Calculations on Cs2LaNpSe4 (No. 164) with r2SCAN+rVV10 yield an absolute local spin moment on Np including SOC of 3.62 μB and a net spin magnetisation including spin-orbit coupling of 3.88 μB per formula unit.